crystal & space group & system & theory & remark & result & experiment \\
\hline
Na2HgPb & F-43m & electron carriers & HSE06 with spin–orbit coupling & - & 300 K Seebeck coefficient when doped to 1e+18 carriers per cubic centimeter -24 μV K⁻¹; 300 K Seebeck coefficient when doped to 1e+19 carriers per cubic centimeter -24 μV K⁻¹; 300 K Seebeck coefficient when doped to 1e+20 carriers per cubic centimeter -26 μV K⁻¹; 300 K Seebeck coefficient when doped to 1e+21 carriers per cubic centimeter -32 μV K⁻¹ & - \\
TiNiB & Cmcm & - & DFT (r2SCAN) & - & lightness (L*) 78; a* value -2; b* value 0.00; chroma C* 2 & - \\
(001)-oriented TaNb5C4 surface & C2/m & top layer a half-occupied layer of Nb, then Nb and C & DFT (r2SCAN) & - & surface energy 2.79 J/m2 & - \\
MnCu7 & C2/m & - & DFT (r2SCAN) & - & maximum atomic magnetic moment μ_max 3.85 Bohr magnetons; μ0M 0.00 T; abs((N_↑ − N_↓)/(N_↑ + N_↓)) at EF 0.00 %; energy gain of the FM state over the most stable alternative spin configuration -23 meV per magnetic atom & - \\
BiSb2Te3 & P-3m1 & - & r²SCAN+rVV10 & - & density 6.95 g/cm³; decomposition energy ΔEd (compound minus competing phases) 7 meV atom⁻¹; atomisation energy per atom 2.77 eV/atom; total density of states (TDOS) at EF 0.01 per eV per atom & - \\
CaAl2Si2O8 & P-1 & - & DFT (r2SCAN) & - & shear modulus of elasticity 41.3 GPa; Young's modulus of elasticity 108 GPa; ν 0.31; density 2.71 g/cm³; incompressibility K 87.4 GPa; universal elastic anisotropy index 1.0 & CaAl2Si2O8 (Ca-feldspar, P-1): shear modulus 38 GPa, Young's modulus 99 GPa, Poisson's ratio 0.303; CaAl2Si2O8 (anorthite, P-1): density 2.76 g/cm³ (specific gravity), bulk modulus 84.2 GPa (298 K, adiabatic, Voigt-Reuss-Hill average) \\
CaScMg4 & C2/m & - & DFT (r2SCAN) & - & formation enthalpy -0.02 eV/atom & - \\
CuPt2F12 & P-1 & - & r²SCAN+rVV10 & may be too low, without LO-TO splitting & highest phonon frequency ω_max 679 1/cm & - \\